{"compound": "Ga2ZnRuSr", "space_group": "P4/mmm, tetragonal", "method": "r2SCAN meta-GGA", "reflectance at 450 nm [%]": 45, "reflectance at 550 nm [%]": 40, "reflectance at 633 nm [%]": 38, "reflectance at 650 nm [%]": 38}
{"compound": "Al8IrLa2", "space_group": "P4/mmm, tetragonal", "method": "r2SCAN meta-GGA", "reflectance at 450 nm [%]": 59, "reflectance at 550 nm [%]": 61, "reflectance at 633 nm [%]": 57, "reflectance at 650 nm [%]": 57}